DFT results

HSE06 predicts that CsHTe [P2_1/m] has a computed electronic band gap of 3.4 eV.
r²SCAN+rVV10 with HSE06 band edges predicts that cubic Ir (100) on top of hexagonal GaN (11-20) (remark: this method failed a lab check: a barrier's change between two metals on one substrate) has an E_c − E_F at the interface of 1.49 eV and an E_F − E_v at the interface of 1.71 eV. When Ir on GaN is measured, the Schottky barrier for electrons is 1.13 eV.
r2SCAN gives ordered Cd0.25Zn0.75Se [Amm2] a phonon-induced slope of E_g(T) at 300 K without thermal expansion of -0.29 meV/K, a fixed-lattice el-ph contribution to ΔE_g(ZPR) of -56 meV and an electron-phonon renormalization of the band gap at 300 K (fixed lattice) of -121 meV.
r²SCAN+rVV10 gives Cd2PbS3 [P6_3mc] a volume per atom of 28 Å3/atom.
r2SCAN predicts that ScZn2 [P-62m] has a DOS at the Fermi level of 0.40 per eV per atom.
r²SCAN+rVV10 with HSE06 band edges predicts that bromine on the nitrogen site in ZrNBr [R-3m] (in the growth that favours it most) (remark: further charges may be stable) has an energy of defect formation with the Fermi level at the gap centre of 2.82 eV.
r2SCAN gives ordered Mg0.5Zn0.5Pt [I4/mmm] a Mg-site V_zz of -0.78 ×10²¹ V/m², a η_Q(Mg) of 0.00, a magnitude of e²qQ/h at the Mg site of 3.76 MHz, a highest nuclear quadrupole resonance frequency of magnesium of 1.13 MHz, a Zn-site V_zz of -2.21 ×10²¹ V/m² and a η_Q(Zn) of 0.00.
r²SCAN+rVV10 predicts that GaSnO2 [P-3] has an E_form of -1.6 eV atom⁻¹.
r2SCAN predicts that MgTiPd2Ga2 [P-3m1] has a product of resistivity and electron mean free path along the least favourable axis of 12.5 ×10⁻¹⁶ Ω m².
HSE06 gives the (11-1) surface of BaSb2F8 [C2/m] (ending in F over 2 F, from the bulk band edges) a surface EA of 2.0 eV.
r2SCAN gives Co6Ir [P6_3/m] a density ρ of 11.44 g cm⁻³, a cohesive energy (E_coh) of 5.05 eV atom⁻¹ and a total density of states (TDOS) at E_F of 0.74 per eV per atom.
r2SCAN gives Mn2Ge [P-62m] an ε_2 at 0.5 eV excluding the intraband (Drude) term of 34, an ε_2 at 0.75 eV excluding the intraband (Drude) term of 28, an ε_2 at 1 eV excluding the intraband (Drude) term of 34, an ε_2 at 1.25 eV excluding the intraband (Drude) term of 36, an ε_2 at 1.5 eV excluding the intraband (Drude) term of 26 and an ε_2 at 2 eV excluding the intraband (Drude) term of 22.
r²SCAN+rVV10 with HSE06 band edges gives cubic KBr (110) grown on rhombohedral RbHoSe2 (10-14) (remark: 4f levels left out) a valence band discontinuity ΔE_v (positive if higher in KBr) of -1.93 eV and a conduction band discontinuity ΔE_c (positive if higher in KBr) of 1.02 eV.
r²SCAN+rVV10 gives C22H24O16Pr2 [P-1] a H–O nearest-neighbor distance of 0.98 angstrom, a H–C nearest-neighbor distance of 1.08 angstrom, a C–O nearest-neighbor distance of 1.25 angstrom, a shortest C–C distance of 1.39 angstrom and a Pr–O nearest-neighbor distance of 2.35 angstrom.
r2SCAN gives GdAsO3 [P2_1/c] an E_form of -2.5 eV atom⁻¹.
r²SCAN + SOC predicts that ordered SrTe0.8S0.2 [I4/mmm] has a relaxation-time-normalized electrical conductivity of the undoped crystal at 900 K of 6.9e-05 ×10¹⁸ per Ω m s.